Calculated properties

With r²SCAN+rVV10, we obtain for rhombohedral CaYbPBr [R3m, #160] an absorptive part of the interband relative permittivity at 0.5 eV of 9.7, an absorptive part of the interband relative permittivity at 0.75 eV of 6.0, an absorptive part of the interband relative permittivity at 1 eV of 4.7, an absorptive part of the interband relative permittivity at 1.25 eV of 3.2, an absorptive part of the interband relative permittivity at 1.5 eV of 1.7 and an absorptive part of the interband relative permittivity at 2 eV of 1.4.
With r²SCAN+rVV10, we obtain for rhombohedral Y₈As₃PTe₄ [R3̄m, #166] an absorptive part of the interband relative permittivity at 0.5 eV of 9.9, an absorptive part of the interband relative permittivity at 0.75 eV of 3.9, an absorptive part of the interband relative permittivity at 1 eV of 2.0, an absorptive part of the interband relative permittivity at 1.25 eV of 2.4, an absorptive part of the interband relative permittivity at 1.5 eV of 6.9 and an absorptive part of the interband relative permittivity at 2 eV of 4.1.
Calculations on orthorhombic MgAu₂Zn₅ [Immm, #71] with DFT-r2SCAN yield an absorptive part of the interband relative permittivity at 0.5 eV of 63, an absorptive part of the interband relative permittivity at 0.75 eV of 47, an absorptive part of the interband relative permittivity at 1 eV of 36, an absorptive part of the interband relative permittivity at 1.25 eV of 39, an absorptive part of the interband relative permittivity at 1.5 eV of 33 and an absorptive part of the interband relative permittivity at 2 eV of 20.
With DFT-r2SCAN, we obtain for tetragonal Y₂RuPd [P4/mmm, #123] an absorptive part of the interband relative permittivity at 3 eV of 9.8 and an absorptive part of the interband relative permittivity at 5 eV of 8.6.
Calculations on orthorhombic RhZn₅ [Cmmm, #65] with DFT-r2SCAN yield an absorptive part of the interband relative permittivity at 0.5 eV of 38, an absorptive part of the interband relative permittivity at 0.75 eV of 51, an absorptive part of the interband relative permittivity at 1 eV of 33, an absorptive part of the interband relative permittivity at 1.25 eV of 19, an absorptive part of the interband relative permittivity at 1.5 eV of 14 and an absorptive part of the interband relative permittivity at 2 eV of 14.
Calculations on Heusler Ni₂NbGa [Fm3̄m, #225] with DFT-r2SCAN yield an absorptive part of the interband relative permittivity at 0.5 eV of 32, an absorptive part of the interband relative permittivity at 0.75 eV of 32, an absorptive part of the interband relative permittivity at 1 eV of 29, an absorptive part of the interband relative permittivity at 1.25 eV of 19, an absorptive part of the interband relative permittivity at 1.5 eV of 13 and an absorptive part of the interband relative permittivity at 2 eV of 19.
With DFT-r2SCAN, we obtain for Ta6Nb5Ir [Immm] an absorptive part of the interband relative permittivity at 3 eV of 17 and an absorptive part of the interband relative permittivity at 5 eV of 18.
Calculations on orthorhombic TaW [Cmmm, #65] with DFT-r2SCAN yield an absorptive part of the interband relative permittivity at 0.5 eV of 38, an absorptive part of the interband relative permittivity at 0.75 eV of 20, an absorptive part of the interband relative permittivity at 1 eV of 16, an absorptive part of the interband relative permittivity at 1.25 eV of 16, an absorptive part of the interband relative permittivity at 1.5 eV of 20 and an absorptive part of the interband relative permittivity at 2 eV of 22.
Calculations on rhombohedral LaGaN [R3̄m, #166] with DFT-r2SCAN yield an absorptive part of the interband relative permittivity at 0.5 eV of 9.5, an absorptive part of the interband relative permittivity at 0.75 eV of 6.7, an absorptive part of the interband relative permittivity at 1 eV of 6.4, an absorptive part of the interband relative permittivity at 1.25 eV of 6.9, an absorptive part of the interband relative permittivity at 1.5 eV of 6.6 and an absorptive part of the interband relative permittivity at 2 eV of 8.4.
With DFT-r2SCAN, we obtain for monoclinic Nb₈C₂N [C2/m, #12] an absorptive part of the interband relative permittivity at 3 eV of 18 and an absorptive part of the interband relative permittivity at 5 eV of 11.
With DFT-r2SCAN, we obtain for tetragonal Ca₂GaSn₄ [I4/mmm, #139] an absorptive part of the interband relative permittivity at 3 eV of 6.0 and an absorptive part of the interband relative permittivity at 5 eV of 5.4.
Calculations on Y5PTe4 [I4/mmm] with r²SCAN+rVV10 yield an absorptive part of the interband relative permittivity at 3 eV of 4.7 and an absorptive part of the interband relative permittivity at 5 eV of 9.1.
Calculations on cubic Y₄Pd₆Pt₇ [Im3̄m, #229] with DFT-r2SCAN yield an absorptive part of the interband relative permittivity at 3 eV of 19 and an absorptive part of the interband relative permittivity at 5 eV of 7.3.
With DFT-r2SCAN, we obtain for orthorhombic IrPd₅ [Cmmm, #65] an absorptive part of the interband relative permittivity at 3 eV of 11 and an absorptive part of the interband relative permittivity at 5 eV of 4.4.
Calculations on Mg8SnBi2 [C2/m] with DFT-r2SCAN yield an absorptive part of the interband relative permittivity at 0.5 eV of 95, an absorptive part of the interband relative permittivity at 0.75 eV of 55, an absorptive part of the interband relative permittivity at 1 eV of 42, an absorptive part of the interband relative permittivity at 1.25 eV of 37, an absorptive part of the interband relative permittivity at 1.5 eV of 33 and an absorptive part of the interband relative permittivity at 2 eV of 29.
With DFT-r2SCAN, we obtain for orthorhombic Ir₆Zn₅Ge [Cmmm, #65] an absorptive part of the interband relative permittivity at 0.5 eV of 41, an absorptive part of the interband relative permittivity at 0.75 eV of 20, an absorptive part of the interband relative permittivity at 1 eV of 11, an absorptive part of the interband relative permittivity at 1.25 eV of 7.3, an absorptive part of the interband relative permittivity at 1.5 eV of 6.3 and an absorptive part of the interband relative permittivity at 2 eV of 11.